Computed values

## β-Ga₂O₃(001) contacted by Mo₃S₄
r²SCAN with HSE06 band edges results
remark: this method failed its lab check
electron barrier: 0.30 eV
hole barrier: 3.89 eV

## Si(001) contacted by ZrGa₂
r²SCAN with HSE06 band edges results
remark: this method failed its lab check
electron barrier: 0.31 eV
hole barrier: 0.80 eV

## P6/mmm SrPd5(10-10) on I41/a BaMoO4(001)
r²SCAN+rVV10 with HSE06 band edges results
remark: this method failed a lab check: a barrier's change between two metals on one substrate
electron barrier: 0.629 eV
hole barrier: 4.90 eV

## ZnWO₄(010) [P2/c] with a ScB₂(10-11) [P6/mmm] overlayer
r²SCAN+rVV10 with HSE06 band edges results
remark: this method failed a lab check: a barrier's change between two metals on one substrate
electron barrier: 0.188 eV
hole barrier: 4.16 eV

## AlInAs₂(100) [P-4m2] [zincblende (110)] with a TaAs₂(20-1) [C2/m] overlayer
r²SCAN+rVV10 with HSE06 band edges results
remark: this method failed a lab check: a barrier's change between two metals on one substrate
electron barrier: 0.38 eV
hole barrier: 1.02 eV

## CaIn₂P₂(0001) [P6₃/mmc] with a Hf₂Si(211) [I4/mcm] overlayer
r²SCAN+rVV10 with HSE06 band edges results
remark: this method failed a lab check: a barrier's change between two metals on one substrate
electron barrier: 1.06 eV
hole barrier: 0.08 eV

## interface between Ti₅Si₃(0001) and Si₀.₅Ge₀.₅(111)
r²SCAN results
remark: an idealized interface; this method failed its lab check
electron barrier: 0.47 eV
hole barrier: 0.13 eV

## SnWO₄(010) [Pnna] with a Ti₃Al(0001) [P6₃/mmc] overlayer
r²SCAN+rVV10 with HSE06 band edges results
remark: this method failed a lab check: a barrier's change between two metals on one substrate
electron barrier: -0.01 eV
hole barrier: 1.79 eV

## Pt/β-Ga₂O₃ junction, Pt(110) on β-Ga₂O₃(100), with Mg_Ga at the interface, 1.89 × 10¹⁴ atoms per square centimeter
r²SCAN results
remark: a lone dopant may differ; an idealized interface; this method failed its lab check on Si and Ge
electron barrier: 1.28 eV
hole barrier: 1.74 eV

## AlGaN₂(010) [Pmc2₁] [wurtzite (10-10)] with a Nb₅Se₄(100) [I4/m] overlayer
r²SCAN+rVV10 with HSE06 band edges results
remark: this method failed a lab check: a barrier's change between two metals on one substrate
electron barrier: 1.83 eV
hole barrier: 2.55 eV

## Ta(110)/LaAlO₃(10−14) (rhombohedral perovskite type) interface
r²SCAN+rVV10 with HSE06 band edges results
electron barrier: 1.04 eV

## α-Ga₂O₃(0001) contacted by YGa₂
r²SCAN with HSE06 band edges results
remark: this method failed its lab check
electron barrier: -0.42 eV
hole barrier: 5.05 eV